DFT results

- Be2Sn2As3P (C2): DFT-r2SCAN r2SCAN-calculated ε_inf 11.05
- Ga10Si2O19 (Pm): DFT-r2SCAN r2SCAN-calculated ε_inf 3.11
- In4LaCsI8 (P1): DFT-r2SCAN r2SCAN-calculated ε_inf 5.60
- Ga2MgSiP4 (I-42m): DFT-r2SCAN r2SCAN-calculated ε_inf 8.71
- SnCd15Mg8S24 (P1): DFT-r2SCAN r2SCAN-calculated ε_inf 4.91
- Zn3HgTe4 (Pmn2_1): DFT-r2SCAN r2SCAN-calculated ε_inf 8.55
- Ti3Zr2Pb5O15 (Pmm2): DFT-r2SCAN r2SCAN-calculated ε_inf 5.79
- SiSe (Cmc2_1): DFT-r2SCAN r2SCAN-calculated ε_inf 7.65
- BeO (Pm-3n): DFT-r2SCAN r2SCAN-calculated ε_inf 2.61; vs measured: BeO (alpha, P63mc): electronic permittivity = 3 (300 K, approximate)
- Zr3SiO8 (I-42m): DFT-r2SCAN r2SCAN-calculated ε_inf 4.62
- LaTl2Br5 (Pnma): DFT-r2SCAN r2SCAN-calculated ε_inf 4.31
- B20 RuGe: DFT-r2SCAN r2SCAN-calculated ε_inf 42.95
- BaZrSe2S (Pnma): DFT-r2SCAN r2SCAN-calculated ε_inf 7.82
- ZnCu2GeTeS3 (Cm): DFT-r2SCAN r2SCAN-calculated ε_inf 9.70
- SnMg2Se3 (C2/c): DFT-r2SCAN r2SCAN-calculated ε_inf 9.96